La-Ni-Ga compound La₂NiGa in No. 38, double counting: fixed, bands: r2scan, kelvin: 600 by r²SCAN+DMFT at 600 K with a fixed double counting => magnetic ions' share of the states at the poorer edge of the gap by DMFT, taken as 0 if there is no gap or a wide band sets it 0.00 %, electronic heat capacity coefficient by DMFT 9.32 mJ/(mol K²)
Ti-In-Ga compound Ti₂InGa in No. 123, (110) slab, 4.1 Å film by PBEsol+DMFT => electronic heat capacity coefficient γ 79.04 mJ/(mol K²)
niobium tungsten molybdenum sulfide NbW₂MoS₈ in No. 25 by r²SCAN+rVV10 => energy above hull 10 meV/atom, cohesive energy 5.52 eV/atom, states at Fermi level 0.21 per eV per atom, unenhanced Sommerfeld coefficient 6.0 mJ/(mol K²), density 6.12 g/cm³, formation energy with spin-orbit coupling -0.991 eV/atom
bismuth oxide BiO₂ in No. 15 by r2SCAN => vibrational entropy (50 K) 0.32 k_B per atom, vibrational entropy (100 K) 0.94 k_B per atom, vibrational entropy (200 K) 2.07 k_B per atom, vibrational entropy (298 K) 2.97 k_B per atom, vibrational entropy (600 K) 4.83 k_B per atom, vibrational entropy (1000 K) 6.31 k_B per atom
Pd9AuGa2 in P4/mmm by r2SCAN => energy above hull 36 meV/atom, cohesive energy 4.16 eV/atom, states at Fermi level 0.73 per eV per atom, unenhanced Sommerfeld coefficient 20.5 mJ/(mol K²), density 11.99 g/cm³, formation energy with spin-orbit coupling -0.328 eV/atom
Nb-Rh-Zn compound NbRh₃Zn₂ in No. 123 by r2SCAN => energy above hull 89 meV/atom, cohesive energy 4.79 eV/atom, states at Fermi level 0.45 per eV per atom, unenhanced Sommerfeld coefficient 6.36 mJ/(mol K²), density 10.28 g/cm³
Ti-Nb-In compound TiNbIn in No. 194 by r2SCAN => energy above hull 0.0 meV/atom, cohesive energy 4.70 eV/atom, states at Fermi level 0.48 per eV per atom, unenhanced Sommerfeld coefficient 3.39 mJ/(mol K²), density 7.67 g/cm³
Pd2NiGa in Fm-3m by r2SCAN => energy above hull 105 meV/atom, cohesive energy 4.30 eV/atom, states at Fermi level 0.61 per eV per atom, unenhanced Sommerfeld coefficient 5.76 mJ/(mol K²), density 10.53 g/cm³
PtBi2 with Pb on 5 of 16 Bi sites by r2SCAN => volume change on forming from the elements -7.98 %, heat of formation -0.246 eV/atom, energy above competing phases 0.016 eV/atom
Sr-Mg-Ir-Sn compound Sr₂MgIr₃Sn₄ in No. 115 by r2SCAN => energy above hull 89 meV/atom, cohesive energy 4.45 eV/atom, states at Fermi level 0.62 per eV per atom, unenhanced Sommerfeld coefficient 14.6 mJ/(mol K²), density 8.98 g/cm³, formation energy with spin-orbit coupling -0.474 eV/atom
Hf2V3Fe in P63/mmc, (10-10) surface, 4.4 Å film by PBEsol+DMFT => electronic heat capacity coefficient γ 36.462 mJ/(mol K²)
V₄SiSe₄S₄ in No. 216 by r2SCAN => isochoric heat capacity (50 K) 60 J/(mol K), isochoric heat capacity (100 K) 157 J/(mol K), isochoric heat capacity (200 K) 255 J/(mol K), isochoric heat capacity (298 K) 289 J/(mol K), isochoric heat capacity (600 K) 315 J/(mol K), isochoric heat capacity (1000 K) 321 J/(mol K)
Ba-Ga-Al compound BaGaAl in No. 5 by r2SCAN => energy above hull 55 meV/atom, cohesive energy 3.23 eV/atom, states at Fermi level 0.27 per eV per atom, unenhanced Sommerfeld coefficient 1.92 mJ/(mol K²), density 4.40 g/cm³
Ti2TaAl5 in I4/mmm by r2SCAN => energy above hull 60 meV/atom, cohesive energy 4.79 eV/atom, states at Fermi level 0.58 per eV per atom, unenhanced Sommerfeld coefficient 10.96 mJ/(mol K²), density 5.40 g/cm³, formation energy with spin-orbit coupling -0.373 eV/atom
calcium scandium gallium sulfide CaScGaS₄ in No. 74 by r2SCAN => isochoric heat capacity (50 K) 30.8 J/(mol K), isochoric heat capacity (100 K) 86.8 J/(mol K), isochoric heat capacity (200 K) 140.7 J/(mol K), isochoric heat capacity (298 K) 158.2 J/(mol K), isochoric heat capacity (600 K) 170.1 J/(mol K), isochoric heat capacity (1000 K) 172.9 J/(mol K)
Fe-Mo-Co-Al compound FeMo₄CoAl₆ in No. 38 by PBEsol+DMFT => electronic heat capacity coefficient γ 27.79 mJ/(mol K²)
CsSbO₂ in No. 15 by r2SCAN => vibrational entropy (50 K) 27.2 J/(mol K), vibrational entropy (100 K) 57.6 J/(mol K), vibrational entropy (200 K) 102.0 J/(mol K), vibrational entropy (298 K) 134.0 J/(mol K), vibrational entropy (600 K) 197.6 J/(mol K), vibrational entropy (1000 K) 247.2 J/(mol K)
Ca-Zr-Ni compound Ca₂ZrNi₉ in No. 166 by r2SCAN => energy above hull 49 meV/atom, cohesive energy 4.49 eV/atom, states at Fermi level 0.69 per eV per atom, unenhanced Sommerfeld coefficient 19.6 mJ/(mol K²), density 7.08 g/cm³
Pt5CuP in P4/mmm by r2SCAN => energy above hull 12 meV/atom, cohesive energy 5.38 eV/atom, states at Fermi level 0.71 per eV per atom, unenhanced Sommerfeld coefficient 11.76 mJ/(mol K²), density 17.11 g/cm³, formation energy with spin-orbit coupling -0.257 eV/atom
Ti-Ta-Ni-Al compound Ti₂TaNi₂Al₅ in No. 127, (101) slab, 5.3 Å film by PBEsol+DMFT => electronic heat capacity coefficient γ 23.10 mJ/(mol K²)
manganese arsenide MnAs₄ in No. 12 by r2SCAN => energy above hull 76 meV/atom, cohesive energy 3.04 eV/atom, states at Fermi level 0.40 per eV per atom, unenhanced Sommerfeld coefficient 4.75 mJ/(mol K²), density 5.54 g/cm³
zincblende MgO by r²SCAN, quasi-harmonic to first order, at constant pressure, with the electrons' part, if any => heat capacity at constant pressure at 300 K by r2SCAN 36.4 J/(mol K); vs measured: MgO (periclase, Fm-3m): heat capacity = 37.8 J/(mol K) (298 K)
tin tantalum oxide SnTaO₃ in No. 5 by r2SCAN => isochoric heat capacity (50 K) 25.5 J/(mol K), isochoric heat capacity (100 K) 49.5 J/(mol K), isochoric heat capacity (200 K) 80.0 J/(mol K), isochoric heat capacity (298 K) 97.5 J/(mol K), isochoric heat capacity (600 K) 116.0 J/(mol K), isochoric heat capacity (1000 K) 121.5 J/(mol K)
zirconium molybdenum nitride ZrMoN₂ in No. 194 by r²SCAN, harmonic, at constant volume => harmonic heat capacity at 298 K by r2SCAN 77.2 J/(mol K)
C₁₂H₄F₆ in No. 15 by r²SCAN+rVV10 => isochoric heat capacity (50 K) 55 J/(mol K), isochoric heat capacity (100 K) 103 J/(mol K), isochoric heat capacity (200 K) 183 J/(mol K), isochoric heat capacity (298 K) 249 J/(mol K), isochoric heat capacity (600 K) 385 J/(mol K), isochoric heat capacity (1000 K) 462 J/(mol K)
Ni-Cu compound NiCu in No. 62, (100) slab, 3.5 Å film by PBEsol+DMFT => electronic heat capacity coefficient γ 30.48 mJ/(mol K²)
calcium scandium technetium oxide Ca₂ScTcO₆ in No. 14 by r2SCAN => energy above hull 0.0 meV/atom, cohesive energy 6.06 eV/atom, states at Fermi level 0.17 per eV per atom, unenhanced Sommerfeld coefficient 4.1 mJ/(mol K²), density 4.46 g/cm³
Ba-Mg compound BaMg in No. 221 by PBEsol => mean linear thermal expansion coefficient at 300 K 17.39 10⁻⁶/K, mean Grüneisen parameter at 300 K 0.884, heat capacity at constant pressure at 300 K 50.86 J/(mol K), entropy at 298.15 K 97.70 J/(mol K)
lanthanum palladium arsenide LaPd₂As₂ in No. 69 by PET-OMAD-S (machine-learned potential) => mean linear thermal expansion coefficient at 300 K 18.76 10⁻⁶/K, mean Grüneisen parameter at 300 K 2.880, heat capacity at constant pressure at 300 K 126.45 J/(mol K), entropy at 298.15 K 213.25 J/(mol K)
scandium indium gallium nitride Sc₂InGaN₄ in No. 65 by r2SCAN => mean linear thermal expansion coefficient at 300 K 11.50 10⁻⁶/K, mean Grüneisen parameter at 300 K 2.363, heat capacity at constant pressure at 300 K 162.48 J/(mol K), entropy at 298.15 K 157.76 J/(mol K)
magnesium cadmium selenide MgCdSe₂ in No. 26 by r²SCAN+rVV10 => vibrational entropy (50 K) 26.0 J/(mol K), vibrational entropy (100 K) 61.2 J/(mol K), vibrational entropy (200 K) 114.8 J/(mol K), vibrational entropy (298 K) 151.2 J/(mol K), vibrational entropy (600 K) 218.8 J/(mol K), vibrational entropy (1000 K) 269.2 J/(mol K)
Zr-Co-Ni compound Zr₆Co₅Ni in No. 71 by r2SCAN => energy above hull 32 meV/atom, cohesive energy 5.51 eV/atom, states at Fermi level 0.60 per eV per atom, unenhanced Sommerfeld coefficient 17.2 mJ/(mol K²), density 7.55 g/cm³